{"formula": "RbCuO2", "sg": "Cmcm", "xc": "r2SCAN+rVV10", "cell volume V (Z = 4) [Å³]": 302.2}
{"formula": "Li2CAs2", "sg": "I4/mmm", "xc": "PBEsol", "cell volume V (10 atoms) [Å³]": 263.0}
{"formula": "3R-Ta2CS2", "sg": "R-3m", "xc": "r2SCAN+D3", "cell volume V (hexagonal axes) [Å³]": 237.2, "number of atoms in the cell": 15}
{"formula": "cubic perovskite CsSnI3", "xc": "PBE", "cell volume V [Å³]": 250.5, "number of atoms in the cell": 5, "volume per atom [Å³]": 50.10}
{"formula": "YAl2N3", "sg": "P21/m", "xc": "SevenNet-l3i5+D3(BJ) (machine-learned potential)", "cell volume V [Å³]": 126.8, "number of atoms in the cell": 12, "volume per atom [Å³]": 10.56}
{"formula": "Ce2Ag5CdTe6", "sg": "P1", "xc": "r2SCAN+rVV10", "cell volume V (Z = 1) [Å³]": 403.6}
{"formula": "Ag2PdPt5", "sg": "Amm2", "xc": "PET-OMAD-S (machine-learned potential)", "cell volume V (Z = 2) [Å³]": 244.9}
{"formula": "Hf4CN2", "sg": "I4/mmm", "xc": "PET-MAD-S 1.6 (machine-learned potential)", "cell volume V (Z = 2) [Å³]": 189.3}
{"formula": "Mo7C2", "sg": "P21", "xc": "r2SCAN", "cell volume V (Z = 2) [Å³]": 245.2}
{"formula": "As4Al2NSb5", "sg": "Pm", "xc": "r2SCAN", "cell volume V [Å³]": 316.5, "number of formula units Z": 1}
{"formula": "PdAl2O4", "sg": "C2/m", "xc": "r2SCAN", "cell volume V (Z = 4) [Å³]": 277.2}
{"formula": "MgAu5Zn4", "sg": "P4/mmm", "xc": "r2SCAN", "cell volume V [Å³]": 159.8, "number of formula units Z": 1}
{"formula": "ZrAs2", "sg": "Pnma", "xc": "LDA", "cell volume V (12 atoms) [Å³]": 220.1}
{"formula": "Cd2HgZn2S5", "sg": "R3m", "xc": "r2SCAN", "cell volume V (hexagonal axes) [Å³]": 692.7, "number of formula units Z": 3, "volume per atom [Å³]": 23.09}
{"formula": "Be2NbN3", "sg": "P6122", "xc": "r2SCAN", "cell volume V (36 atoms) [Å³]": 344.9}
{"formula": "GaIn3N4", "sg": "Pm", "xc": "GFN1-xTB (tight binding)", "cell volume V [Å³]": 128.8, "number of formula units Z": 1, "volume per atom [Å³]": 16.11}